cubic double perovskite strontium nickel tungstate; PBE; volume of the conventional unit cell (40 atoms) 503.0 Å³
La$_2$AgIrO$_6$ (space group R$\bar{3}$); r2SCAN; volume of the conventional unit cell (hexagonal axes, 30 atoms) 414.6 Å³
B$_4$Ge (space group R$\bar{3}$m); rVV10; volume of the conventional unit cell (hexagonal axes, 45 atoms) 445.3 Å³; volume per atom 9.895 Å³
Sc$_5$S$_2$ (space group C2/c); r2SCAN; volume of the conventional unit cell 567.6 Å³; number of atoms in the cell 28; volume per atom 20.27 Å³
TaNb4N5 (space group P-6m2); r2SCAN; volume of the conventional unit cell (10 atoms) 108.5 Å³
AuAlS$_2$ (space group I$\bar{4}$2d); PBEsol+D3; volume of the conventional unit cell (16 atoms) 322.3 Å³
Ba2TiPbO6 (space group P4/mmm); PBEsol; volume of the conventional unit cell 142.0 Å³; number of atoms in the cell 10; volume per atom 14.20 Å³
Hg$_4$Zn$_4$S$_5$Se$_3$ (space group Cm); r2SCAN; volume of the conventional unit cell (32 atoms) 763.1 Å³
CoAuSn$_8$ (space group C222); SevenNet-0 (machine-learned potential); volume of the conventional unit cell 492.1 Å³; number of formula units Z 2
hafnium silicate (space group P$\bar{4}$m2); PBE; volume of the conventional unit cell (Z = 1) 62.56 Å³
α-CsPbI3 (space group Pm-3m); PBE; volume of the conventional unit cell (Z = 1) 260.6 Å³; volume per atom 52.12 Å³
SiS$_3$ (space group P$\bar{1}$); r2SCAN+rVV10; volume of the conventional unit cell 1621 Å³; number of atoms in the cell 64